Computed values

## V2Pt3S4Se6 [#156], biaxial ε∥ = +0.75%, (0001) plane
r2SCAN+D3(BJ) results
net spin moment: 0.2 Bohr magnetons per atom

## TaTi2S2Se4 [#8], under biaxial strain of -1.5% in the (001) plane, other dimensions fixed
r2SCAN+D3(BJ) results
average nearest-neighbor distance ⟨dNN⟩: 2.471 Å
minimum first-shell coordination distance d_min of Ta: 2.423 Å
maximum distance from Ta to its first-shell neighbors: 2.579 Å

## Sc2CrInC [#123]
DFT-r2SCAN results
d ln μ/d ln V of the magnetic moment μ: 0.86
bulk modulus −V(∂P/∂V): 107 GPa

## CuInI3Br [#1]
r2SCAN+rVV10 results
formation energy from the elements: -0.5 eV atom⁻¹